DFT results

TiFeTe2 [#53]; r2SCAN+rVV10; states at Fermi level with spin-orbit coupling: 0.32 per eV per atom
amorphous Ta–Ti–Nb–B (39 at.% Ta, 29 at.% Ti, 8 at.% Nb and 24 at.% B); r2SCAN meta-GGA (remark: a learned potential made the glass); density: 10.427 g/cm³; formation energy: -0.142 eV/atom
amorphous InGeSiOx (In:Ge:Si = 51:26:23); r2SCAN+rVV10 (remark: a learned potential made the glass); harmonic heat capacity (100 K): 0.190 J/(g K); harmonic heat capacity (150 K): 0.276 J/(g K); harmonic heat capacity (200 K): 0.344 J/(g K); harmonic heat capacity (250 K): 0.397 J/(g K); harmonic heat capacity (300 K): 0.438 J/(g K); harmonic heat capacity (400 K): 0.494 J/(g K)
h-BN, F interstitial defect; HSE06 hybrid DFT (remark: further charges may be stable); zero phonon line (electron capture at charge 0): 4.62 eV; relaxation energy (electron capture at charge 0): 0.94 eV; classical barrier to nonradiative capture (electron capture at charge 0): 3.61 eV; emission peak if radiative (electron capture at charge 0): 3.68 eV; emission width at 300 K (electron capture at charge 0): 0.79 eV
CuAsTe [#164]; HISS+SOC; volume: 24.9 Å³ per atom
ScPb2SbO6 [#15]; r2SCAN shifted to the HSE06 gap; refractive index at long wavelengths: 2.28; electronic permittivity: 5.21; refractive index at 589 nm: 2.36; birefringence at long wavelengths: 0.009; birefringence at 589 nm: 0.010; Abbe number: 23
Rb3SeI [#62]; r2SCAN+rVV10; nearest neighbours (Rb–Se): 3.25 Å; nearest neighbours (Rb–I): 3.65 Å
PtRhNi2Ge2 [#99]; r2SCAN meta-GGA; reflectance (450 nm): 47 %; reflectance (550 nm): 52 %; reflectance (633 nm): 54 %; reflectance (650 nm): 54 %
Al4YMg [#164]; SCAN; formation energy: -0.29 eV per atom
Sr2GeTe2S2 [#11], conduction electrons; r2SCAN + spin-orbit coupling (remark: The undoped crystal's own electrons and holes change the coefficient by 10 μV/K or more up to 10¹⁹ per cm³ at 900 K, and the second set's often at heavier doping and lower temperature too. Those values hang on the gap, and on giving electrons and holes the same relaxation time. r2SCAN usually makes a gap too narrow. HSE06 gives these bands a gap of 0.99 eV); highest power factor over relaxation time (300 K): 6.3 ×10¹⁰ W/(m K² s); highest power factor over relaxation time (600 K): 20 ×10¹⁰ W/(m K² s); highest power factor over relaxation time (900 K): 36 ×10¹⁰ W/(m K² s)
Ti5Mn3Sr7BaO24 [#8]; r2SCAN+U; energy above hull: 21 meV/atom; density: 5.46 g/cm³
SrMg3SiN4 [I41/a], Sr on Mg's site, site 16f at 0.03 0.4 0.06; r2SCAN with HSE06 band edges; transition level above valence band (+1/0): 0.81 eV; transition level below conduction band (+1/0): 2.96 eV